Simulation summary

band alignment in G0W0 (on r²SCAN's bands) predicts that a (001)-oriented surface of LiClO3 (C2/m, no. 12) has a surface ionisation energy by G0W0 of 9.23 eV and a surface electron affinity by G0W0 at the most stable face of -0.40 eV.
band alignment in G0W0 (on r²SCAN's bands) predicts that the (100) surface of SrCdSnS4 (I-4) has a surface ionisation energy by G0W0 of 7.45 eV and a surface electron affinity by G0W0 of 4.44 eV.
band alignment in G0W0 (on r²SCAN's bands) predicts that a (010)-oriented surface of TlInO2Br2 (P2/c, no. 13) has a surface ionisation energy by G0W0 of 8.31 eV and a surface electron affinity by G0W0 at the most stable face of 5.69 eV.
band alignment in G0W0 (on r²SCAN's bands) gives a (110)-oriented surface of Be4TeSe3 (P-43m, no. 215) a surface ionisation energy by G0W0 of 6.92 eV.
band alignment in G0W0 (on r²SCAN's bands) gives a (0001)-oriented surface of LiBiO2 (P-3m1, no. 164) a surface ionisation energy by G0W0 of 7.08 eV and a surface electron affinity by G0W0 at the most stable face of 4.66 eV.
band alignment in G0W0 (on r²SCAN's bands) gives a (110)-oriented surface of Ga2O3 (I4/mmm, no. 139) a surface ionisation energy by G0W0 of 7.66 eV and a surface electron affinity by G0W0 at the most stable face of 4.49 eV. When Ga2O3 (C2/m) is measured, the surface electron affinity is 4 eV.